formula & symmetry & theory & remark & result \\
\hline
SnSe & No. 156 & vdW-DF-cx & - & magnetic moment 0.00 μB/formula unit \\
MgCdZn2Se4 & I-42m & r2SCAN+rVV10 & - & magnetic moment per formula unit 0.00 μB \\
XA-type CoFe$_2$Si & - & AM05 & - & M$_{tot}$ 4.83 μB per formula unit \\
K2MgH4 & I4/mmm & HSE06 & - & net magnetic moment 0.00 μB/formula unit \\
Ru$_3$Co$_3$Ta$_2$ & No. 47 & r2SCAN & - & magnetic moment per formula unit 0.00 μB \\
Mg2CrO5 & C2/m & r2SCAN & - & magnetic moment 0.00 μB/formula unit \\
GaCo$_3$Ta$_3$SiAs & No. 21 & r2SCAN & - & magnetic moment 0.00 μB/formula unit \\
BaOI & R-3m & r2SCAN & - & magnetic moment per formula unit 0.00 μB \\
CaSnO3 & Pnma & r2SCAN & - & magnetic moment 0.00 μB per formula unit \\
NpLa$_2$NaO$_6$ & No. 14 & r2SCAN+U & - & magnetic moment 2.0 μB per formula unit \\
PbVCs$_2$Br$_6$ & No. 225 & PBE & other calculations of this phase find no net moment & magnetic moment per formula unit 3.0 μB \\
NiCr$_3$P$_4$ & No. 6 & MS-B86bl & other calculations of this phase find no net moment & total spin moment 2.22 μB/formula unit \\
(SCl3)(BrCl4) & Cm & r2SCAN+D4 & - & magnetic moment per formula unit 0.00 μB \\
WO$_3$ & No. 161 & r2SCAN+rVV10 & - & magnetic moment 0.00 μB/formula unit \\
PdCo$_7$ & No. 187 & LDA & - & total magnetic moment 11.49 μB per formula unit \\
UCe$_3$Rb$_4$Se$_8$ & No. 166 & r2SCAN+rVV10 & - & magnetic moment 6.00 μB/formula unit \\
IrScY$_2$C$_4$ & No. 71 & r2SCAN & - & net moment per formula unit 0.00 μB \\
TcTi$_3$O$_8$ & No. 21 & r2SCAN & - & total magnetic moment 0.00 μB/formula unit \\
Td-WTe$_2$ & - & r2SCAN+D4 & - & total magnetization per formula unit 0.00 μB \\
Sr2FePbO6 & I4/m & HSE06 & not the ground state & total magnetic moment 4.00 μB/formula unit \\
MgNaN & No. 129 & r2SCAN+rVV10 & - & net magnetic moment 0.00 μB/formula unit \\
SnYNaO$_4$ & No. 62 & r2SCAN+rVV10 & - & total magnetic moment 0.00 μB per formula unit \\
GdPt2Ge2 & C2/m, No. 12 & r2SCAN & - & net moment per formula unit 0.00 μB \\
Mn$_3$MoSe$_4$ & No. 215 & r2SCAN & doubtful; another spin order may be lower & total magnetization per formula unit 11.00 μB \\